crystal, space group, system, theory, result
TiRb₂Se₂S, No. 2, -, r2SCAN+rVV10, theoretical band gap 1.47 eV
Ra2MnZrO6, Fm-3m, -, r2SCAN+U, net moment 0.00 μB per atom
Zn₂Ni₃La₂, No. 12, -, DFT-r2SCAN, width of hyperbolic range 0.00 eV; mean interband ε2 from 800 to 2500 nm 35
CoTa₂, No. 140, "+2% biaxial strain in the (110) plane, other dimensions held", DFT-r2SCAN, "energy relative to the unstrained cell 18.98 meV/atom; mean in-plane stress, positive in tension 9.343 GPa"